formula & space group & system & method & result \\
\hline
Al$_3$Ag$_4$ & Immm & +1% (001) biaxial strain & DFT-PBEsol & lowest optical phonon at the zone centre (negative if imaginary) 52.90 cm⁻¹ \\
YCa$_3$As$_3$ & P2$_1$3 & - & DFT-r2SCAN & mean on site force constant (Ca) 78 N/m; mean on site force constant (Y) 100 N/m; mean on site force constant (As) 95 N/m \\